Simulation summary

- Sc3HfTi2N6 (space group C2/m): r²SCAN Sc 3d contribution to N(EF) in states per eV per Sc atom 0.26, Hf 5d contribution to N(EF) in states per eV per Hf atom 0.29, Ti 3d contribution to N(EF) in states per eV per Ti atom 1.01, N 2p contribution to N(EF) in states per eV per N atom 0.091
- Li7AmO6 (space group R3): r2SCAN shifted to the HSE06 gap n⊥c (λ = 589 nm) 1.90, refractive index for 589 nm light polarised parallel to the c-axis 2.00
- Sc4CoGa12 (space group Im-3m): r²SCAN bulk modulus B 96 GPa
- Ba2Mg4InSi3 (space group P-4m2): r²SCAN imaginary part of the interband dielectric function at 3 eV 19, imaginary part of the interband dielectric function at 5 eV 5.2
- Ca2IrAl3 (space group P63/mmc): PBEsol + spin-orbit coupling TCR at room temperature 0.38 % per K, electrical resistivity at 77 K 5.5 micro-ohm cm, lowest 8 nm nanowire resistivity among the three axes at room temperature 65 micro-ohm cm, electronic mean free path λ at room temperature weighted by contribution to the current 5.3 nm, Drude momentum relaxation time at room temperature 12 fs, carrier thermal conductivity at room temperature according to the Wiedemann–Franz law 17 W/mK
- WVS2Se2 (space group P-6m2): r2SCAN+D3(BJ) lowest Γ-point phonon frequency excluding acoustic modes (imaginary reported as negative) 24.89 cm-1
- Ca2NiZn2 (space group C2/m): r²SCAN bulk modulus B 46 GPa
- In2GaAlAs4 (space group P3m1): r2SCAN+D4 (remark: doubtful: it includes the strain energy of another functional's geometry) formation energy -0.4 eV per atom
- C20H12MnN2O4 (space group C2/c): r2SCAN+rVV10 electron effective mass me* at 21° from the (001) normal 4.2 mₑ, effective mass mn* for electrons 5° away from [10−1] 6.6 mₑ, conduction-band effective mass along b 18 mₑ
- Ba3Zn2In (space group P4/mmm): r²SCAN real part of the dielectric function at 633 nm -7.2, imaginary dielectric function ε2(633 nm) 14
- Sr2Zr7O16 (space group R-3), aluminum at the zirconium position, site 18f at 0.0 0.37 0.89, in the growth that favours it most: r2SCAN with HSE06 band edges defect formation energy at mid-gap 0.49 eV
- La4Mg7Si6 (space group C2/m): r²SCAN volume dependence of the magnetic moment, ∂ln m/∂ln V 1.51, bulk modulus 62.6 GPa